DFT results

* Ca<sub>5</sub>Ge<sub>2</sub>N<sub>6</sub> [C2/c]: r2SCAN (remark: without LO-TO splitting) top zone-centre optical mode 765 cm^-1
* FeRh<sub>2</sub>In [P4/mmm], at 9 GPa: SevenNet-l3i5 (machine-learned potential) (remark: doubtful: it relaxed to a cell whose proportions differ from the given one's by over 8%; without LO-TO splitting) top zone-centre optical mode 218 cm^-1